triclinic CuAgHgGeS3Te (space group P1) / HSE06 / conventional cell volume 189.2 Å³ / number of atoms in the cell 8
tetragonal Co3Pt (space group I4/mmm) / PBEsol / conventional cell volume 187.4 Å³ / number of atoms in the cell 16 / volume per atom 11.72 Å³
orthorhombic ThMnCo4 (space group Cmmm) / r²SCAN / conventional cell volume (12 atoms) 180.1 Å³
tetragonal KAsTe2 (space group P4/mbm) / PBEsol / conventional cell volume 252.2 Å³ / number of atoms in the cell 8
α-ZnAl2S4 / r²SCAN+rVV10 / conventional cell volume 995.7 Å³ / number of atoms in the cell 56 / volume per atom 17.78 Å³
tetragonal Sr2Ag2SeTeF2 (space group P4mm) / AM05 / conventional cell volume (8 atoms) 166.4 Å³
Ta2Ti3N5 (space group P-6m2) / r²SCAN / conventional cell volume (10 atoms) 102.1 Å³
monoclinic IrZn4C3 (space group Pc) / r²SCAN / conventional cell volume 800.0 Å³ / number of formula units Z 8
rhombohedral Y2Co2Zn15 (space group R-3m) / r²SCAN / conventional cell volume (hexagonal axes, Z = 3) 859.0 Å³ / volume per atom 15.07 Å³
Pt2BiSn (space group P-6m2) / PET-OMAD-S (machine-learned potential) / conventional cell volume 85.19 Å³ / number of formula units Z 1
orthorhombic KP (space group P212121) / r²SCAN+rVV10 / conventional cell volume 435.4 Å³ / number of formula units Z 8
Mg4Te3S (space group Cm) / PBEsol / conventional cell volume 484.2 Å³ / number of formula units Z 2
monoclinic Cd2Sn2Bi3P (space group C2) / r²SCAN+rVV10 / conventional cell volume 541.0 Å³ / number of atoms in the cell 16
rhombohedral Pb3CdSe4 (space group R-3m) / vdW-DF3-opt2 / conventional cell volume (hexagonal axes) 660.2 Å³ / number of formula units Z 3
HfSbSiSe6 (space group Cm) / r²SCAN+rVV10 / conventional cell volume 1036 Å³ / number of formula units Z 4
orthorhombic SnIrS4 (space group Pnma) / r²SCAN+rVV10 / conventional cell volume 932.6 Å³ / number of atoms in the cell 48 / volume per atom 19.43 Å³